Ba₂CuAl₄Si₃ (P-4m2, tetragonal) was studied in r2SCAN meta-GGA, where its wavelength (dip in reflectance) equals 560 nm and its reflectance (dip in reflectance) equals 52 %.
MgNi₄Rh (F-43m, cubic) was studied in r2SCAN meta-GGA, where its wavelength (dip in reflectance) equals 580 nm and its reflectance (dip in reflectance) equals 57 %.
Fe₂Rh (P4/mmm, tetragonal) was studied in r2SCAN meta-GGA, where its wavelength (dip in reflectance) equals 690 nm and its reflectance (dip in reflectance) equals 52 %.
Within r2SCAN meta-GGA, Ca₃Cu₄Si₂ (C2/m, monoclinic) is found to have a wavelength (dip in reflectance) of 690 nm and a reflectance (dip in reflectance) of 51 %.
Within r2SCAN meta-GGA, SrCaAu₂ (Amm2, orthorhombic) is found to have a wavelength (dip in reflectance) of 510 nm and a reflectance (dip in reflectance) of 35 %.
tau-Ni₂₁B₆Sb₂ was studied in r2SCAN meta-GGA, where its wavelength (dip in reflectance) equals 480 nm and its reflectance (dip in reflectance) equals 44 %.
TbPdZn (P-62m, hexagonal) was studied in r2SCAN meta-GGA, where its wavelength (dip in reflectance) equals 390 nm and its reflectance (dip in reflectance) equals 43 %.
Within r2SCAN meta-GGA, ScHfZr2P4 (P2/m) is found to have a wavelength (dip in reflectance) of 600 nm and a reflectance (dip in reflectance) of 34 %.